Calculated properties

At the r2SCAN level, MgPdAl2 [Pnma] shows a ρ × λ (worst axis) of 37.2 ×10⁻¹⁶ Ω m².

According to PBEsol, TaFeP [Pnma] has a calculated band gap of 0.0 eV.

At the r2SCAN level, Ti$_{2}$PdC [P6$_{3}$/mmc] shows a total magnetic moment per atom of 0.0 Bohr magnetons per atom.

At the r2SCAN level, BaAu$_{2}$SnS$_{4}$ [C222$_{1}$] shows a NLO coefficient d$_{powder}$ of 11.0 pm/V, a d$_{max}$ for E(2ω) ∥ E(ω) of 15.1 pm/V and a nonlinear optical Miller delta δ$_{M}$ of 0.055 pm/V.

At the r2SCAN level, the (In$_{\mathrm{Ga}}$–C$_{\mathrm{As}}$) defect complex in GaAs shows a binding energy of the complex (positive = bound) for (C$_{\mathrm{As}}$-In$_{\mathrm{Ga}}$)$^{1-}$ from C$_{\mathrm{As}}^{1-}$ + In$_{\mathrm{Ga}}^{0}$ of 0.13 eV.

According to r2SCAN+rVV10, cubic TaN(100) on a trigonal Ta$_{2}$C(0001) substrate has an ideal work of separation (W$_{sep}$) of 3.96 J/m², a closest atomic contact across the interface of 2.34 Å and an interfacial contact potential of -1.97 eV.

At the r2SCAN level, Y$_{2}$Cu$_{3}$Au [Fmmm] shows a CIE 1976 lightness of 86, a color coordinate a* of 2, a b* coordinate in CIELAB colour space of 26 and a CIELAB chroma C* of 26.

According to HSE06 with spin–orbit coupling, p-type transport in CuGaSnSe$_{4}$ [I$\bar{4}$] has a maximum power factor divided by relaxation time at room temperature with a Seebeck coefficient magnitude of at least 100 μV/K of 9.6 ×10¹⁰ W/(m K² s).

At the r2SCAN level, Ba2ZnWO6 [Fm-3m] shows a hydrogenic donor ionization energy E$_{D}$ of 47.1 meV, an effective Bohr radius of a hydrogenic donor of 4.8 Å and an ε$_{static}$ (point-charge screening) of 32.3.

According to HSE06 with r2SCAN's spin-orbit shift, a LaOBr/MoSTe van der Waals heterostructure has a calculated energy gap of the bottom layer of 1.49 eV and a calculated energy gap of the top layer of 5.54 eV.

At the r2SCAN level, the point defect C$_{\mathrm{Si}}$ in amorphous HfSiO$_{4}$ (site-averaged, E$_{F}$ at VBM, referenced to graphite and elemental Si) (remark: the same calculation in HSE06 failed its lab check; a learned potential made the glass) shows a ΔE$_{f}$ (charge state +1) of 5.09 eV, a ΔE$_{f}$ (charge state 0) of 5.16 eV, a ΔE$_{f}$ (charge state -1) of 9.31 eV and a ΔE$_{f}$ (charge state -2) of 12.44 eV.

At the vdW-DF-cx level, the point defect Rh$_{\mathrm{Ir}}$ in SrCa$_{2}$LaIr [P2/m] (sublattice concentration 1/6) shows a density of states within about 0.4 eV of the Fermi energy of 0.703 states/eV per atom.

At the r2SCAN-L level, SmAg₂Ge₂ [I4/mmm, #139] shows a total magnetic moment per atom of 1.1 Bohr magnetons per atom.

At the r2SCAN level, Zn$_{13}$Al$_{16}$ [I$\bar{4}$3m] shows a plasma frequency of 5.56 eV, a √⟨v_F²⟩ of 7.46 ×10⁵ m/s and a ρ$_{0λ}$ product of 13.5 ×10⁻¹⁶ Ω m².

At the HSE06 level, 2H-Ge (under biaxial strain of +1.6% in the (0001) plane) (remark: doubtful: the run may have ended in a false, metastable or unconverged electronic or spin state) shows a calculated band gap of 0.0 eV.

According to PBE, CeRh3 [Pm-3m] has an E$_{f}$ of -0.6 eV per atom.